First-principles data

2-MnP$_4$
functional: r2SCANh
unit cell volume: 143.7 Å³
number of formula units Z: 2

La2LuSnN (P4/mmm)
functional: TM
remark: doubtful: the cell isn't fully relaxed
unit cell volume: 121.8 Å³
number of formula units Z: 1
volume per atom: 24.35 Å³